Computed values

Task: estimate the vdW-DF3-opt1 result for CaLaGaPb (space group Amm2).
Answer: volume per atom 29.1 Å3/atom

Task: estimate the DFT-HSE06 result for interstitial Se in Be2TeSe (space group I-42d) (remark: further charges may be stable).
Answer: charge-state transition level (0/2+) referenced to the VBM 0.18 eV, charge-state transition level (0/2+) under the CBM 2.77 eV, charge-state transition level (2-/0) referenced to the VBM 2.81 eV and charge-state transition level (2-/0) under the CBM 0.15 eV

Q: What does r2SCAN+rVV10 give for K2PdF5 (space group Cmcm, #63)?
A: The net magnetic moment μ is 0.00 μ_B/atom.

Q: What does DFT-r2SCAN give for the (10-11) face of WO3 (tungsten trioxide) (space group R-3c, #167) (terminated by half a layer of O, with O and W beneath)?
A: The surface energy is 0.69 J m-2.